Task: estimate the r2SCAN result for LaAlTe2 [Pm].
Answer: average volume per atom 29.7 A^3/atom

Task: estimate the r2SCAN+U result for SrCeVO4 [I4mm, no. 107].
Answer: hole effective mass in the ab plane 24 m₀

Task: estimate the r2SCAN+rVV10 result for C6H4Cl2O2S [P21/c, no. 14].
Answer: 3p orbital population per S atom (occupied states) 3.8, DOS-weighted average of E − E_VBM over occupied S 3p states -4.04 eV, 3p orbital population per Cl atom (occupied states) 5.0 and DOS-weighted average of E − E_VBM over occupied Cl 3p states -4.11 eV

Q: What does HISS give for Zn2SeO [P-4m2, no. 115]?
A: The electron effective mass is 0.18 m₀.

Task: estimate the r2SCAN result for YAg2CuF8 [P-1, no. 2].
Answer: C45 -12.2 GPa, C46 -1.4 GPa and C56 -3.4 GPa

Task: estimate the r2SCAN result for HfMn2Pt8 [C2/m, no. 12].
Answer: 5d orbital population per Hf atom (occupied states) 2.9, occupied Hf 5d band centre relative to EF -3.77 eV, 3d orbital population per Mn atom (occupied states) 5.5, occupied Mn 3d band centre relative to EF -3.10 eV, 5d orbital population per Pt atom (occupied states) 9.0 and occupied Pt 5d band centre relative to EF -3.45 eV

Q: What does r2SCAN give for SrPtGa3 [Cmcm, no. 63]?
A: The 5d orbital population per Pt atom (occupied states) is 9.1, the occupied Pt 5d band centre relative to EF is -3.52 eV, the 4s orbital population per Ga atom (occupied states) is 1.2, the occupied Ga 4s band centre relative to EF is -6.38 eV, the 4p orbital population per Ga atom (occupied states) is 2.3 and the occupied Ga 4p band centre relative to EF is -3.19 eV.

Task: estimate the r2SCAN+rVV10 result for W3MoSe4S4 [P3m1, no. 156].
Answer: hole effective mass in the ab plane 0.75 m₀ and c-axis hole effective mass 2.6 m₀

Q: What does r2SCAN give for the (010) surface of VO2 [C2]?
A: The surface energy is 0.83 J m⁻².

Task: estimate the r2SCAN result for Y2AlSi2 [Immm, no. 71] (+1% biaxial strain in the (001) plane, other dimensions held).
Answer: lowest Γ-point phonon frequency excluding acoustic modes (imaginary reported as negative) 138.8 cm-1

Task: estimate the r2SCAN result for BaPt2B [Ima2, no. 46].
Answer: perceptual lightness L* 72, CIE a* 6, b* value 5 and C*ab 8

Q: What does r2SCAN give for Sc4ZrP5 [P63/mmc, no. 194]?
A: The bulk elastic modulus is 109 GPa.

Task: estimate the r2SCAN+rVV10 result for BaPdZnSb2 [P4/nmm, no. 129].
Answer: computed energy band gap 0.00 eV

Q: What does r2SCAN give for CaHfRuO6 [P-31c, no. 163]?
A: The Fermi-level DOS projected onto Ca 3d orbitals (per eV per Ca atom) is 0.043, the Fermi-level DOS projected onto Hf 5d orbitals (per eV per Hf atom) is 0.054, the Fermi-level DOS projected onto Ru 4d orbitals (per eV per Ru atom) is 1.51 and the Fermi-level DOS projected onto O 2p orbitals (per eV per O atom) is 0.42.

Q: What does r2SCAN give for P on Si's site next to P on Si's site in alpha-quartz SiO2 [P3221]?
A: The pair binding energy (P_Si^• + P_Si^• → (P_Si–P_Si)^••, positive means attraction) is -1.31 eV.

Q: What does r2SCAN give for α-BBO (barium borate)?
A: The B-site Vzz is 2.55 ×10²¹ V/m², the quadrupole asymmetry parameter for boron is 0.64, the B quadrupolar coupling magnitude is 2.50 MHz and the highest pure quadrupole resonance frequency of boron is 1.33 MHz.

Q: What does r2SCAN give for Ru3Al2B2 [Cmmm]?
A: The bulk elastic modulus is 252 GPa.

Q: What does r2SCAN give for Zr4SiN2 [Cmcm, no. 63]?
A: The F_vib(50 K) is 52 meV atom⁻¹, the F_vib(100 K) is 50 meV atom⁻¹, the F_vib(200 K) is 39 meV atom⁻¹, the F_vib(298 K) is 20 meV atom⁻¹, the F_vib(600 K) is -78 meV atom⁻¹ and the F_vib(1000 K) is -267 meV atom⁻¹.

Q: What does r2SCAN+rVV10 give for Co2AsTe2 [P63/mmc]?
A: The 5s orbital population per Te atom (occupied states) is 1.9, the occupied Te 5s band centre relative to EF is -11.72 eV, the 5p orbital population per Te atom (occupied states) is 4.1 and the occupied Te 5p band centre relative to EF is -3.57 eV.

Task: estimate the PBEsol+DMFT result for ScRhIn5 [P4/mmm].
Answer: largest local d moment surviving at long times in the paramagnet 0.000 Bohr magnetons, largest instantaneous d-electron local moment 1.114 Bohr magnetons and quasiparticle mass renormalization 1.019

Q: What does r2SCAN+rVV10 give for TaVMn4Ga2 [I4/mmm, no. 139] (remark: doubtful)?
A: The ΔHf is -0.24 eV per atom.

Q: What does r2SCAN give for strontium zinc oxide [Pnma, no. 62]?
A: The DOS effective mass md* of the conduction band is 0.34 m₀, the NC (300 K) is 5.1e+18 cm⁻³, the energy difference between the first and second conduction bands is 1.27 eV, the effective mass (holes) is 2.2 m₀, the density of states effective mass of holes is 7.0 m₀ and the hole effective density of states (Nv) at 300 K is 4.7e+20 cm⁻³.

Task: estimate the r2SCAN result for Sc3Co2Al [P4/mmm, no. 123] (remark: metallic, and in good metals electrons carry most of the heat).
Answer: Pugh's ratio B/G 1.43, longitudinal elastic wave velocity (vl) 6.23 km s⁻¹, sound velocity vT (shear mode) 3.74 km s⁻¹, vm 4.14 km s⁻¹, Debye temperature TD 480 K and minimum lattice thermal conductivity 1.2 W m⁻¹ K⁻¹

Task: estimate the r2SCAN result for CuIn5S8 [C2, no. 5] (at 300 K).
Answer: frequency at which the normalised accumulated lattice thermal conductivity reaches 50% 33 cm-1 and frequency at which the normalised accumulated lattice thermal conductivity reaches 90% 62 cm-1

Task: estimate the r2SCAN with HSE06 band edges result for hydrogen at the oxygen position in zirconium dioxide [Pca21, no. 29] (site 4a at 0.13 0.43 0.36) (remark: further charges may be stable).
Answer: (+/0) thermodynamic transition level above the valence band edge 4.74 eV, (+/0) thermodynamic transition level below the conduction band edge 0.76 eV, (0/-) thermodynamic transition level above the valence band edge 4.82 eV and (0/-) thermodynamic transition level below the conduction band edge 0.68 eV

Task: estimate the r2SCAN result for Cu4NiSi2S7 [P1, no. 1] (remark: without LO-TO splitting).
Answer: highest-frequency Γ mode without LO–TO splitting 531 cm-1

Task: estimate the HSE06 result for MnFe8Pt3Pd4 [P4mm] (on the lattice of MnFe8Co3Pd4).
Answer: near-Fermi-level density of states (DOS, window half-width ≈ 0.4 eV) 0.341 states/eV per atom, spin polarization near the Fermi level -50.03 % and maximum local spin moment 3.646 Bohr magnetons

Q: What does r2SCAN give for lutetium calcium oxyborate [Cm, no. 8] (remark: signs depend on the cell's orientation)?
A: The linear electro-optic coefficient r13 is 0.75 pm/V, the linear electro-optic coefficient r23 is -0.64 pm/V, the linear electro-optic coefficient r53 is 0.62 pm/V and the linear electro-optic coefficient r51 is 0.49 pm/V.

Q: What does r2SCAN+rVV10 give for NiCo5Te12 [C2/m, no. 12]?
A: The DOS at the Fermi level (SOC included) is 0.41 per eV per atom.

Q: What does r2SCAN give for YMgCo2Ge2 [P-3m1, no. 164]?
A: The bandwidth of hyperbolic dispersion is 0.00 eV and the average imaginary part of the interband relative permittivity (800–2500 nm) is 24.

Task: estimate the r2SCAN result for Ag2Cu3O6 [P-1, no. 2].
Answer: bulk elastic modulus 62 GPa

Q: What does r2SCAN+rVV10 give for amorphous Si94Ge6 oxide (remark: a learned potential made the glass; the cells have voids)?
A: The electronic dielectric constant εel is 2.15 and the static dielectric constant κ is 3.87.